MgHfSe3 (P6322)
functional: r²SCAN
unit-cell volume: 231.7 Å³
number of atoms in the cell: 10

ZrSc5AlAs2 (Amm2)
functional: r²SCAN
unit cell volume (18 atoms): 375.4 Å³
volume per atom: 20.86 Å³

magnesium cobalt chloride MgCo₂Cl₆ (#58)
functional: r2SCAN+U+rVV10
volume of the conventional unit cell (Z = 2): 366.3 Å³

Hf₄PdGa intermetallic (#97)
functional: r²SCAN
unit-cell volume (12 atoms): 234.5 Å³